Simulation summary

Crystal; Space group; Functional; Result
TiN; P6_3/mmc; MACE-MPA-0 (machine-learned potential); unit cell volume (Z = 4) 78.71 Å³
InAsF6; R-3; r2SCAN+rVV10; unit cell volume (hexagonal axes, 24 atoms) 346.3 Å³